Simulation summary

Experimentally, AlSb (sphalerite, F-43m) has a heat capacity of 45.68 J/(mol K) (273.2 K, calorimetry).
Q: What does r2SCAN+rVV10, quasi-harmonic to first order, at constant pressure, with the electrons' part, if any give for wurtzite AlSb?
A: The heat capacity at constant pressure at 300 K by r2SCAN is 45.6 J/(mol K).

Q: What does r2SCAN give for BaMnPtO6 (P312)?
A: The vibrational entropy (50 K) is 19.8 J/(mol K), the vibrational entropy (100 K) is 54.9 J/(mol K), the vibrational entropy (200 K) is 125.1 J/(mol K), the vibrational entropy (298 K) is 185.4 J/(mol K), the vibrational entropy (600 K) is 319.5 J/(mol K) and the vibrational entropy (1000 K) is 429.3 J/(mol K).